Calculations on a sheet of Bi4SeS5 (Pm) (3 layers) with PET-OMAD-S+D3(BJ) (machine-learned potential) yield an energy of cleavage of 0.57 J/m2. Calculations on a sheet of WSeS (C2/m) (4 layers) with PBE+D3(BJ) yield an energy of cleavage of 0.58 J/m2. Calculations on a sheet of WMoSe4 (Cc) (2 layers) with PBE+D3(BJ) yield an energy of cleavage of 0.58 J/m2. Calculations on an ultrathin sheet of 1T-HfS2 (P-3m1, trigonal) (1 layer) with PBE+D3(BJ) yield an energy of cleavage of 0.39 J/m2. Calculations on an ultrathin sheet of 4H-SnS2 (P63mc, hexagonal) (2 layers) with PBE+D3(BJ) yield an energy of cleavage of 0.33 J/m2. With PBE+D3(BJ), we obtain for a sheet of PtNiO4 (C2/m) (2 layers) an energy of cleavage of 0.40 J/m2. With PBE+D3(BJ), we obtain for an ultrathin sheet of monoclinic Ga3In3Se5Te (Cm, monoclinic) (2 layers) an energy of cleavage of 0.33 J/m2. Calculations on an ultrathin sheet of monoclinic WMo2S6 (tungsten molybdenum sulfide) (Cm, monoclinic) (1 layer) with PBE+D3(BJ) yield an energy of cleavage of 0.54 J/m2. With PBE+D3(BJ), we obtain for a sheet of NbSe2 (P63/mmc) (2 layers) an energy of cleavage of 0.66 J/m2. With PET-OMat-S+D3(BJ) (machine-learned potential), we obtain for an ultrathin sheet of tetragonal Bi2OS2 (P4/nmm, tetragonal) (2 layers) an energy of cleavage of 0.68 J/m2. Calculations on an ultrathin sheet of rhombohedral CdCl2 (cadmium chloride) (R-3m, rhombohedral) (2 layers) with PET-OMat-S+D3(BJ) (machine-learned potential) yield an energy of cleavage of 0.20 J/m2. Calculations on an ultrathin sheet of monoclinic MoReS4 (molybdenum rhenium sulfide) (Pm, monoclinic) (4 layers) with PBE+D3(BJ) yield an energy of cleavage of 0.59 J/m2. With r²SCAN+D3(BJ), we obtain for a sheet of Zr3TiSe8 (Pmm2) (1 layer) an energy of cleavage of 0.33 J/m2. With PBE+D3(BJ), we obtain for an ultrathin sheet of trigonal HfTe2 (hafnium telluride) (P-3m1, trigonal) (5 layers) an energy of cleavage of 0.56 J/m2. With PBE+D3(BJ), we obtain for a sheet of BiSbSe2Te (R3m) (2 layers) an energy of cleavage of 0.43 J/m2. With PBE+D3(BJ), we obtain for an ultrathin sheet of rhombohedral Sb2SeTe2 (R3m, rhombohedral) (1 layer) an energy of cleavage of 0.48 J/m2.